{"formula": "tetragonal Nb₂WTaSi₄Sb₄", "sg": "I4mm", "xc": "PBEsol+DMFT", "electronic specific heat coefficient [mJ/(mol K²)]": 9.55}
{"formula": "tetragonal RuNbSi₂", "sg": "P4/nmm", "xc": "PBEsol+DMFT", "electronic specific heat coefficient [mJ/(mol K²)]": 6.868}
{"formula": "rhombohedral Al₂Co₂Ti(11-20) surface", "sg": "R3m", "case": "film 4.1 angstroms in thickness", "xc": "PBEsol+DMFT", "remark": "doubtful: the cells may differ in a second way, such as a distortion that only some of them made, so their differences needn't come from the stated change", "electronic specific heat coefficient [mJ/(mol K²)]": 49.530}
{"formula": "tetragonal GaFeCr₂N", "sg": "P4/mmm", "case": "+2.4% equibiaxial strain in (001), other strain components zero", "xc": "PBEsol+DMFT", "electronic specific heat coefficient [mJ/(mol K²)]": 47.975}
{"formula": "Hf4Co2Cu", "sg": "R-3m", "xc": "PBEsol+DMFT", "electronic specific heat coefficient [mJ/(mol K²)]": 19.145}
{"formula": "tetragonal ZnFeY₂C", "sg": "P4/mmm", "case": "under uniaxial strain of +1.2% in the [110] direction", "xc": "PBEsol+DMFT", "electronic specific heat coefficient [mJ/(mol K²)]": 6.845}
{"formula": "Ni3SnN", "sg": "Pm-3m", "case": "-1.5% biaxial strain in the (111) plane", "xc": "PBEsol+DMFT", "electronic specific heat coefficient [mJ/(mol K²)]": 10.310}
{"formula": "Co5PdAl6", "sg": "Cmmm", "case": "+1% uniaxial strain along [010]", "xc": "PBEsol+DMFT", "electronic specific heat coefficient [mJ/(mol K²)]": 31.68}